| Compound | Space group | Method | Remark | Result |
|---|---|---|---|---|
| TiMoHfO$_{9}$ | P4mm, no. 99 | SevenNet-l3i5 (machine-learned potential) | doubtful: it relaxed to a cell whose proportions differ from the given one's by over 8% | volume of the conventional unit cell (12 atoms) 191.3 Å³ |
| Pb$_{3}$SnSeTe$_{3}$ | P4/mmm, no. 123 | GGA-PBEsol | - | volume of the conventional unit cell (8 atoms) 251.0 Å³; volume per atom 31.38 Å³ |
| MoRh6Sn | P4/mmm | r²SCAN | - | volume of the conventional unit cell 116.9 Å³; number of atoms in the cell 8 |
| CaYIrZn | C2, no. 5 | HSE | - | volume of the conventional unit cell 186.1 Å³; number of formula units Z 2 |
| MgTiN$_{2}$ | P6$_{3}$/mmc, no. 194 | r2SCAN+rVV10 | - | volume of the conventional unit cell 77.92 Å³; number of atoms in the cell 8 |
| NaTmF$_{4}$ | Cmcm, no. 63 | r²SCAN | - | volume of the conventional unit cell 289.7 Å³; number of atoms in the cell 24 |
| NaLuCo$_{4}$O$_{8}$ | F$\bar{4}$3m, no. 216 | CHGNet 0.3.0 (machine-learned potential) | - | volume of the conventional unit cell (56 atoms) 603.1 Å³ |
| AgLi | I41/amd | optB88-vdW | - | volume of the conventional unit cell (Z = 4) 129.2 Å³ |